Simulation summary

Q: What does r²SCAN give for Mn3P2 (P-4m2, No. 115)?
A: The density is 4.11 g/cm³ and the cohesive energy is 3.81 eV/atom.
In the lab, Mn3P2 (phase not stated) shows a density of 5.12 g/cm³ (291 K).

Task: estimate the r²SCAN result for Ni2Ta (I4/mmm, No. 139).
Answer: density 12.80 g/cm³, energy above competing phases 4 meV/atom, cohesive energy 6.07 eV/atom and states at Fermi level 0.39 per eV per atom

Q: What does GGA-PBE give for VTa4B4 (C2/m, No. 12)?
A: The density is 12.96 g/cm³, the energy above competing phases is 59 meV/atom, the cohesive energy is 7.72 eV/atom and the states at Fermi level is 0.27 per eV per atom.

Q: What does r2SCAN+rVV10 give for YbTe2 (P4/nmm, No. 129)?
A: The density is 8.18 g/cm³ and the cohesive energy is 3.66 eV/atom.

Q: What does r²SCAN give for WReB (Ima2)?
A: The density is 17.77 g/cm³, the cohesive energy is 7.50 eV/atom and the states at Fermi level is 0.48 per eV per atom.

Q: What does r2SCAN+rVV10 give for InSb (Pa-3, No. 205)?
A: The density is 6.24 g/cm³, the energy above competing phases is 71 meV/atom, the cohesive energy is 2.85 eV/atom and the states at Fermi level is 0.03 per eV per atom.
In the lab, InSb (F-43m) shows a density of 5.77 g/cm³ (300 K). In the lab, InSb (zincblende, F-43m) shows a cohesive energy of 128 kcal/mol.

Q: What does r²SCAN give for PbPt2La2 (P4/mbm, No. 127)?
A: The density is 11.50 g/cm³, the energy above competing phases is -36 meV/atom, the cohesive energy is 5.56 eV/atom and the states at Fermi level is 0.46 per eV per atom.

Task: estimate the r²SCAN result for Ni4CuO8 (R-3m, No. 166).
Answer: density 5.34 g/cm³, energy above competing phases 25 meV/atom, cohesive energy 4.41 eV/atom and states at Fermi level 0.27 per eV per atom

Task: estimate the GGA-PBEsol result for AgKSe (P4/nmm, No. 129).
Answer: density 4.99 g/cm³
In the lab, AgKSe (P4/nmm) shows a density of 4.84 g/cm³ (PbFCl type, X-ray density, X-ray diffraction).

Task: estimate the r²SCAN result for AgCsCl3 (I4/mmm, No. 139).
Answer: density 4.14 g/cm³, energy above competing phases -37 meV/atom, cohesive energy 2.83 eV/atom and states at Fermi level 0.17 per eV per atom

Q: What does GGA-PBE give for SiBCP (P3m1, No. 156)?
A: The density is 3.05 g/cm³, the cohesive energy is 5.81 eV/atom and the states at Fermi level is 0.05 per eV per atom.

Task: estimate the r²SCAN result for TlCs3Cl4 (Fmm2, No. 42).
Answer: density 3.78 g/cm³, energy above competing phases 11 meV/atom and cohesive energy 3.13 eV/atom